Computed values

Calculations on Eu2SI [R-3m, #166] with r2SCAN+rVV10 yield a unit-cell volume (hexagonal axes) of 349.1 Å³ and a number of formula units Z of 3.

Calculations on BaSrLaNbO6 [Cm] with DFT (PBEsol) yield a unit cell volume (20 atoms) of 307.0 Å³.

Calculations on BaCaAs2 [P-6m2] with SevenNet-0 (machine-learned potential) yield a volume of the unit cell of 127.4 Å³, a number of atoms in the cell of 4 and a volume per atom of 31.86 Å³.

With r2SCAN meta-GGA, we obtain for Cd4SnS5 [I4/mmm, #139] a unit cell volume (20 atoms) of 421.0 Å³.

With DFT (PBE), we obtain for alpha-GeTe [R3m] a unit cell volume (hexagonal axes, 6 atoms) of 168.6 Å³.

With r2SCAN+rVV10, we obtain for Ca3GeN [Pm-3m, #221] a unit cell volume of 109.0 Å³, a number of atoms in the cell of 5 and a volume per atom of 21.80 Å³.

Calculations on Ca2LaBiO6 [R-3] with r2SCAN meta-GGA yield a unit-cell volume (hexagonal axes) of 463.9 Å³ and a number of atoms in the cell of 30.

With DFT-LDA, we obtain for TaNbN [P4/nmm, #129] a unit cell volume of 76.48 Å³ and a number of formula units Z of 2.

With r2SCAN+U, we obtain for CaLa2CoO6 [R-3, #148] a unit cell volume (hexagonal axes) of 384.0 Å³ and a number of formula units Z of 3.

Calculations on ZrNb2Mo [P4/mmm, #123] with r2SCAN meta-GGA yield a cell volume V (Z = 1) of 74.11 Å³.

Calculations on Be4Te3O [P-43m] with SevenNet-0 (machine-learned potential) yield a unit cell volume (Z = 1) of 139.9 Å³.

With rVV10, we obtain for Hf2ZrTiS4Se4 [P1] a conventional cell volume of 282.7 Å³ and a number of atoms in the cell of 12.

With r2SCAN meta-GGA, we obtain for Co2In2Si3 [P4/nmm, #129] a volume of the unit cell of 1121 Å³ and a number of atoms in the cell of 70.

Calculations on ZrSnTe [P4/nmm, #129] with r2SCAN meta-GGA yield a conventional cell volume of 147.3 Å³ and a number of formula units Z of 2.

Calculations on CuV2O5 [P-1] with r2SCANh yield a volume of the conventional unit cell (Z = 2) of 181.6 Å³ and a volume per atom of 11.35 Å³.

With r2SCAN+U, we obtain for BeV2O6 [I4/mmm] a volume of the unit cell of 817.2 Å³ and a number of formula units Z of 4.

Calculations on In4GaAlAs6 [Cm, #8] with PET-MAD-S 1.6+D3(BJ) (machine-learned potential) yield a cell volume (24 atoms) of 625.6 Å³ and a volume per atom of 26.06 Å³.

Calculations on YTiSi [Pnma, #62] with r2SCAN meta-GGA yield a unit cell volume (Z = 4) of 247.8 Å³.

Calculations on RbKPtTe2 [Imm2, #44] with SOGGA11 yield a cell volume V of 401.2 Å³ and a number of atoms in the cell of 10.

With r2SCAN+rVV10, we obtain for C26H31NO4 [P1] a conventional cell volume (62 atoms) of 518.9 Å³.

Calculations on Cd3STe2 [Cmc21, #36] with PET-OMAD-S (machine-learned potential) yield a volume of the unit cell (24 atoms) of 737.2 Å³ and a volume per atom of 30.72 Å³.

Calculations on MnTl3 [P42/mnm, #136] with r2SCAN meta-GGA yield a volume of the unit cell of 427.2 Å³ and a number of atoms in the cell of 16.

With DFT (PBEsol), we obtain for ScBi2O4Cl [P4/mmm] a volume of the conventional unit cell (8 atoms) of 123.2 Å³.

Calculations on CdHg3I3Br5 [Pmm2, #25] with MACE-MPA-0+D3(BJ) (machine-learned potential) yield a cell volume of 431.3 Å³ and a number of atoms in the cell of 12.

Calculations on KLiZrF6 [P312, #149] with MS-PBEl yield a volume of the unit cell of 154.1 Å³, a number of atoms in the cell of 9 and a volume per atom of 17.12 Å³.

With BLYP, we obtain for Ba2FePbS6 [P4/mmm] a unit cell volume (Z = 1) of 280.3 Å³.

With r2SCAN meta-GGA, we obtain for Ca2HfO4 [Pbam] a unit cell volume (14 atoms) of 183.4 Å³.

With r2SCAN+rVV10, we obtain for LaB3N4 [P-62c, #190] a volume of the unit cell (16 atoms) of 146.2 Å³.

With HSE06 hybrid DFT, we obtain for Cs2CuP [Cmcm, #63] a unit cell volume of 537.3 Å³, a number of atoms in the cell of 16 and a volume per atom of 33.58 Å³.

With HSE06 hybrid DFT, we obtain for CoNi2Cu3Al6 [Pm, #6] a conventional cell volume (Z = 1) of 149.3 Å³ and a volume per atom of 12.44 Å³.

With r2SCAN meta-GGA, we obtain for ZrSnCl6 [R-3, #148] a unit cell volume (hexagonal axes, 24 atoms) of 673.0 Å³.

Calculations on B20 manganese silicide [P213, #198] with DFT (PBE) yield a volume of the conventional unit cell of 92.15 Å³, a number of formula units Z of 4 and a volume per atom of 11.52 Å³.